DFT results

| Crystal | Symmetry | Method | Number of electrons in occupied 3p states per Si atom | Occupied Si 3p band center relative to the Fermi level [eV] |
|---|---|---|---|---|
| orthorhombic BaInSi | Imma | DFT-r2SCAN | 3.3 | -2.98 |